Simulation summary

Formula  Symmetry  Theory  Remark  Result
Ca2AlNbO6  I4/m  Hartree-Fock  -  unit cell volume 223.2 Å³; number of formula units Z 2
RhNiAl2  P4/mmm  SevenNet-l3i5 (machine-learned potential)  -  unit cell volume (4 atoms) 52.05 Å³; volume per atom 13.01 Å³
CdS  P3121  GGA-PBEsol  doubtful  unit cell volume (Z = 3) 131.8 Å³
zinc-blende BP  F-43m  PBE+D3(BJ)  -  unit cell volume 91.77 Å³; number of atoms in the cell 8; volume per atom 11.47 Å³
MgZr2Nb2Al5  R-3m  r²SCAN  -  unit cell volume (hexagonal axes, 60 atoms) 1065 Å³
B2 TiRu  Pm-3m  r2SCAN+D3  -  unit cell volume 28.40 Å³; number of formula units Z 1
LiCuIn2Te4  I-42m  r²SCAN  -  unit cell volume (16 atoms) 506.1 Å³; volume per atom 31.63 Å³
LaNi2P2  I4/mmm  r2SCAN+SOC  -  unit cell volume 154.4 Å³; number of formula units Z 2
NbWMoFe  Imm2  r²SCAN  -  unit cell volume (8 atoms) 122.4 Å³
beta-Bi2Mo2O9  -  vdW-DF-cx  -  unit cell volume (104 atoms) 1523 Å³
Sc2Co  I4/mcm  GGA-PBE  -  unit cell volume 223.7 Å³; number of atoms in the cell 12
SnSiO4  P321  r²SCAN  -  unit cell volume 233.1 Å³; number of formula units Z 2; volume per atom 19.42 Å³